Computed values

At the HSE06 level, Li₂AgVS₄ [P4̄2m, tetragonal] shows a theoretical band gap Eg of 2.35 eV.

At the r2SCAN with HSE06 band edges level, N vacancy in w-BN [P63mc] (in the growth that favours it most) (remark: further charges may be stable) shows a defect formation energy at mid-gap of 4.46 eV.

According to r2SCAN, Na₂La₂Ag(BO₃)₃ [Ima2, orthorhombic] has a theoretical band gap Eg of 2.83 eV.

At the r2SCAN+rVV10 level, C₃H₃BrN₂ [P2₁/c, monoclinic] shows a ⟨q_Bader⟩(C) of 0.65 e, a ⟨q_Bader⟩(H) of 0.26 e, a ⟨q_Bader⟩(N) of -1.32 e and a ⟨q_Bader⟩(Br) of -0.08 e.

According to r2SCAN, YIrF₇ [P2₁/c, monoclinic] has an energy above hull (E_hull) of 0.0 meV/atom, a cohesive energy (E_coh) of 4.84 eV per atom, a crystallographic density Dx of 5.40 g/cm³, a formation energy per atom including spin-orbit coupling of -2.935 eV per atom and a cohesive energy per atom with spin-orbit coupling (SOC) of 4.78 eV per atom.

According to r2SCAN with HSE06 band edges, a barium atom occupying a cesium lattice site in Cs₃ZnH₅ [I4/mcm, tetragonal] (Wyckoff position 8h (0.18, 0.68, 0), chemical potentials set by the host's decomposition phases) (remark: further charges may be stable) has a formation energy in the +1 charge state with the Fermi level at the valence band maximum of -1.82 eV, a formation energy in the 0 charge state with the Fermi level at the valence band maximum of 1.09 eV and a formation energy in the -1 charge state with the Fermi level at the valence band maximum of 5.24 eV.

At the optB88-vdW level, Co₄Pd [R3̄m, rhombohedral] (non-spin-polarized) shows an atomic volume of 11.5 Å³/atom.

At the r2SCAN level, ordered Cd₀.₄Hg₀.₄Zn₀.₂S [R3m, rhombohedral] ((0001) in-plane biaxial strain of +0.75%) shows a strain energy per atom of 0.814 meV/atom and a mean biaxial stress (tension positive) of 0.710 GPa.

According to r2SCAN with HSE06 band edges, a cobalt atom occupying a zinc lattice site in wurtzite-kesterite CZSiS (remark: Its formation energy is below zero at every Fermi level, so either the crystal takes up this defect in bulk, or a competing phase that would limit it isn't listed) has an unpaired electron count at charge 0 of 3 and an unpaired electron count at charge -1 of 2.

According to SevenNet-0 (machine-learned potential), TaMoC₂ [R3m, rhombohedral] (remark: without LO-TO splitting) has a highest-frequency Γ mode without LO–TO splitting of 606 cm⁻¹.

At the r2SCAN+rVV10 level, K2TbTmS4 [P2/m] shows a heat of formation of -2.20 eV per atom.

At the r2SCAN level, a (110) slab of L12 CuAu₃ (terminated by a half layer of CuAu over 2 Au) shows a perpendicular relaxation of the outermost copper atoms away from the slab's central plane of -0.43 angstrom and a perpendicular relaxation of the outermost gold atoms away from the slab's central plane of -0.30 angstrom.